DFT results

Within PBEsol, CoNi₂Si₆ (Cmcm) is found to have a total spin moment per formula unit of 0.00 μB. Within r2SCAN, LiMn₃ (Fm3̄m) is found to have a total spin moment per formula unit of 4.0 μB. Within HISS, PdFe₈ (I4/mmm) (remark: doubtful: the cell isn't fully relaxed; another spin order may be lower) is found to have a total spin moment per formula unit of 24.98 μB. Within vdW-DF3-opt2, KTa₂RuSe₃ (P2₁/m) is found to have a total spin moment per formula unit of 0.00 μB.